Simulation summary

1. LiNbO3-type ZnSnO3 in R3c: DFT (r2SCAN) explicit (electron-phonon) part of the temperature derivative of the energy gap at 300 K -0.63 meV/K, constant-volume zero-point band-gap renormalisation -384 meV, fixed-lattice el-ph ΔEg(300 K) including ZPR -489 meV
2. Mg3CdSe4 in P-43m: DFT (r2SCAN) explicit (electron-phonon) part of the temperature derivative of the energy gap at 300 K -0.71 meV/K, constant-volume zero-point band-gap renormalisation -125 meV, fixed-lattice el-ph ΔEg(300 K) including ZPR -280 meV
3. 2H-copper scandium oxide: DFT (r2SCAN) explicit (electron-phonon) part of the temperature derivative of the energy gap at 300 K -0.42 meV/K, constant-volume zero-point band-gap renormalisation -290 meV, fixed-lattice el-ph ΔEg(300 K) including ZPR -372 meV
4. Rb6Au2I3Br in C2/m: DFT (r2SCAN) explicit (electron-phonon) part of the temperature derivative of the energy gap at 300 K -1.31 meV/K, constant-volume zero-point band-gap renormalisation -193 meV, fixed-lattice el-ph ΔEg(300 K) including ZPR -516 meV
5. RuTe2 in Pa-3: DFT (r2SCAN) temperature derivative of the energy gap at 300 K -0.31 meV/K, zero-point motion correction to the bandgap -50 meV, Eg(300 K) − Eg(static lattice) -112 meV, band gap shift ΔEg at 300 K relative to 0 K -62 meV, Tr(ε∞)/3 17.80
6. MgGaAlTe3Se in P1: DFT (r2SCAN) temperature derivative of the energy gap at 300 K -0.60 meV/K, zero-point motion correction to the bandgap -86 meV, Eg(300 K) − Eg(static lattice) -220 meV, band gap shift ΔEg at 300 K relative to 0 K -134 meV, Tr(ε∞)/3 6.70
7. Hf3ZrO8 in P1: DFT (r2SCAN) thermal expansion contribution to the band gap temperature coefficient at 300 K -0.04 meV/K, lattice expansion contribution to the zero-point renormalization of the band gap -16 meV, band gap shift at 300 K due to zero-point and thermal lattice expansion -23 meV
8. ordered Cd0.25Zn0.75Se in Amm2: DFT (r2SCAN) explicit (electron-phonon) part of the temperature derivative of the energy gap at 300 K -0.29 meV/K, constant-volume zero-point band-gap renormalisation -56 meV, fixed-lattice el-ph ΔEg(300 K) including ZPR -121 meV
9. stannite copper zinc germanium sulfide in I-42m: DFT (r2SCAN) thermal expansion contribution to the band gap temperature coefficient at 300 K -0.11 meV/K, lattice expansion contribution to the zero-point renormalization of the band gap -28 meV, band gap shift at 300 K due to zero-point and thermal lattice expansion -46 meV
10. Mg3N2 in Ia-3: DFT (r2SCAN) temperature derivative of the energy gap at 300 K -0.49 meV/K, zero-point motion correction to the bandgap -335 meV, Eg(300 K) − Eg(static lattice) -405 meV, band gap shift ΔEg at 300 K relative to 0 K -70 meV, Tr(ε∞)/3 4.90
11. orthorhombic yttrium fluoride: DFT (r2SCAN) thermal expansion contribution to the band gap temperature coefficient at 300 K -0.34 meV/K, lattice expansion contribution to the zero-point renormalization of the band gap -61 meV, band gap shift at 300 K due to zero-point and thermal lattice expansion -142 meV
12. SrMg2(PO4)2 in P-3: DFT (r2SCAN) explicit (electron-phonon) part of the temperature derivative of the energy gap at 300 K -1.81 meV/K, constant-volume zero-point band-gap renormalisation -852 meV, fixed-lattice el-ph ΔEg(300 K) including ZPR -1213 meV
13. Ag2SnGeS4 in Pmn21: DFT (r2SCAN) temperature derivative of the energy gap at 300 K -0.94 meV/K, zero-point motion correction to the bandgap -135 meV, Eg(300 K) − Eg(static lattice) -350 meV, band gap shift ΔEg at 300 K relative to 0 K -215 meV, Tr(ε∞)/3 7.90